O48 Si16 Ti1 W7 [C2, no. 5] | r²SCAN+U (remark: the magnetic order is undecided) | total magnetic moment 14.00 μB/formula unit
CuPI5 [P1] | r²SCAN+rVV10 | total magnetic moment 0.00 μB/formula unit
Ag2CrO4 [Pnma] | r²SCAN+U | total magnetic moment 0.00 μB/formula unit
KCuS [Pnma] | DFT-r2SCAN | total magnetic moment 0.00 μB/formula unit
Ca8 Mo1 O32 Sr23 [P4/mmm, no. 123] | DFT-r2SCAN | total magnetic moment 0.00 μB/formula unit
Ba3 O9 U1 Zr2 [P-3m1, no. 164] | r²SCAN+U | total magnetic moment 2.00 μB/formula unit
Cd4 In1 Li8 Sb1 Sn2 Te16 [Pm, no. 6] | r²SCAN+rVV10 | total magnetic moment 0.00 μB/formula unit
Co2 Fe3 Ni1 [P2/m, no. 10] | DFT-HSE06 (remark: doubtful: the cell isn't fully relaxed; another spin order may be lower) | total magnetic moment 14.50 μB/formula unit